Simulation summary

AlAsS$_{4}$ (space group I222); r²SCAN+rVV10; unit-cell volume 307.0 Å³; number of atoms in the cell 12
ordered InSe$_{0.5}$S$_{0.5}$ (space group P-3m1); PBE+D3; unit-cell volume (8 atoms) 225.4 Å³; volume per atom 28.17 Å³
BaMo$_{3}$B$_{3}$ (space group Pm-3n); DFT (r2SCAN); unit-cell volume 228.3 Å³; number of atoms in the cell 14
Ga$_{3}$Se$_{3}$S (space group R-3m); SevenNet-0 (machine-learned potential); unit-cell volume (hexagonal axes, 42 atoms) 944.7 Å³
Mg$_{2}$ZnO$_{3}$ (space group I4/mmm); DFT (PBEsol); unit-cell volume 113.8 Å³; number of formula units Z 2
BaBiCuF$_{7}$ (space group P2$_{1}$/c); DFT (r2SCAN); unit-cell volume 643.2 Å³; number of formula units Z 4; volume per atom 16.08 Å³
cubic double perovskite Ba$_{2}$FeReO$_{6}$; DFT (r2SCAN); unit-cell volume (Z = 4) 522.4 Å³; volume per atom 13.06 Å³
CuSn2Sb (space group R-3m); PET-OMat-S (machine-learned potential); unit-cell volume (hexagonal axes, 12 atoms) 293.2 Å³; volume per atom 24.44 Å³
URuB$_{4}$ (space group Cmmm); DFT (r2SCAN); unit-cell volume (Z = 4) 245.0 Å³; volume per atom 10.21 Å³
ZrWO$_{5}$ (space group Pm); DFT (r2SCAN); unit-cell volume 95.84 Å³; number of formula units Z 1; volume per atom 13.69 Å³
WO3 (space group P212121); DFT (r2SCAN); unit-cell volume (Z = 8) 539.8 Å³; volume per atom 16.87 Å³
SiGe (space group Cm); DFT (PBE); unit-cell volume 265.1 Å³; number of formula units Z 6; volume per atom 22.09 Å³
ordered Mg$_{0.4}$Cd$_{0.6}$Se (space group Cmc2$_{1}$); hybrid DFT (HSE06); unit-cell volume (40 atoms) 1116 Å³; volume per atom 27.89 Å³
MgZn$_{2}$In$_{3}$Al$_{4}$SnSbN$_{12}$ (space group P1); DFT (r2SCAN); unit-cell volume 305.5 Å³; number of formula units Z 1
In$_{2}$Al$_{2}$PAs$_{3}$ (space group R3m); DFT (PBE); unit-cell volume (hexagonal axes) 615.5 Å³; number of formula units Z 3
Ge3S5Se (space group R3); r²SCAN+rVV10; unit-cell volume (hexagonal axes) 550.5 Å³; number of formula units Z 3